Task: estimate the r2SCAN+rVV10 result for GaAl3As4 (P3m1).
Answer: volume of the conventional unit cell 181.4 Å³ and number of formula units Z 1

Task: estimate the r2SCAN+rVV10 result for MnAl2Si (manganese aluminum silicide) (P2_1/c, no. 14).
Answer: unit cell volume 236.0 Å³, number of atoms in the cell 16 and volume per atom 14.75 Å³

Task: estimate the r²SCAN result for Ti2Nb2In (R-3m).
Answer: unit-cell volume (hexagonal axes, Z = 3) 274.8 Å³

Q: What does r²SCAN give for rubidium calcium fluoride (Pm-3m, no. 221)?
A: The volume of the unit cell is 87.95 Å³ and the number of atoms in the cell is 5.

Q: What does PBE+D3(BJ) give for Li2AuGe (F-43m)?
A: The unit cell volume (16 atoms) is 229.1 Å³.

Q: What does r²SCAN give for intermetallic CaMg3Al8 (P3m1, no. 156)?
A: The cell volume (Z = 1) is 227.9 Å³.

Q: What does r2SCAN+rVV10 give for Np4Se7S3 (Pm, no. 6)?
A: The unit cell volume is 310.4 Å³, the number of formula units Z is 1 and the volume per atom is 22.17 Å³.

Task: estimate the PBE result for HfTiSiGe (Pmm2, no. 25).
Answer: cell volume V (8 atoms) 136.1 Å³

Task: estimate the r2SCAN+rVV10 result for Sb16Te5Se (P2/m, no. 10).
Answer: unit-cell volume 689.7 Å³ and number of formula units Z 1

Q: What does PBE give for boron subphosphide (R-3m, no. 166)?
A: The unit-cell volume (hexagonal axes) is 368.8 Å³ and the number of atoms in the cell is 42.

Task: estimate the r2SCAN+rVV10 result for C4H8Cl4NOP (P2_1/c, no. 14).
Answer: unit cell volume 924.9 Å³ and number of atoms in the cell 76

Q: What does WC give for TaNi3 (Pm-3m)?
A: The conventional cell volume is 48.44 Å³ and the number of formula units Z is 1.

Task: estimate the r²SCAN result for CrAl4C4 (chromium aluminum carbide) (P6_3/mmc, no. 194).
Answer: unit cell volume (Z = 2) 202.0 Å³

Q: What does r2SCAN+rVV10 give for Be4O(SO4)3 (F-43c)?
A: The unit-cell volume (Z = 8) is 2320 Å³ and the volume per atom is 14.50 Å³.

Q: What does r²SCAN give for HfTiS4 (Cmmm)?
A: The volume of the unit cell is 253.0 Å³ and the number of formula units Z is 2.

Q: What does PBE+D3(BJ) give for chalcopyrite silver aluminium telluride?
A: The unit cell volume is 489.0 Å³, the number of formula units Z is 4 and the volume per atom is 30.56 Å³.

Q: What does MS1 give for intermetallic Ni2AuAl (P4/mmm, no. 123)?
A: The unit cell volume is 50.53 Å³, the number of atoms in the cell is 4 and the volume per atom is 12.63 Å³.

Q: What does r2SCAN+rVV10 give for intermetallic V2ZnGa4 (P4/mbm, no. 127)?
A: The cell volume is 207.6 Å³, the number of formula units Z is 2 and the volume per atom is 14.83 Å³.

Q: What does r²SCAN give for Ti6Ga2O (Fm-3m)?
A: The volume of the unit cell (Z = 4) is 529.6 Å³.

Q: What does r²SCAN give for K4Li3Tl2Ga3F18 (R-3m, no. 166)?
A: The unit cell volume (hexagonal axes) is 1186 Å³ and the number of formula units Z is 3.

Task: estimate the HSE06 result for GeSi7 (R-3m, no. 166).
Answer: volume of the unit cell (hexagonal axes) 980.6 Å³ and number of atoms in the cell 48

Task: estimate the SevenNet-l3i5 (machine-learned potential) result for L12 TiZn3 (Pm-3m).
Answer: cell volume V 60.49 Å³, number of formula units Z 1 and volume per atom 15.12 Å³

Task: estimate the PBE+D3(BJ) result for WMoS4 (tungsten molybdenum sulfide) (Pmma, no. 51).
Answer: cell volume 208.6 Å³, number of formula units Z 2 and volume per atom 17.38 Å³

Q: What does PBEsol give for Sc4Ni4GaSi3 (scandium nickel gallium silicide) (P2/m, no. 10)?
A: The cell volume V (12 atoms) is 168.2 Å³.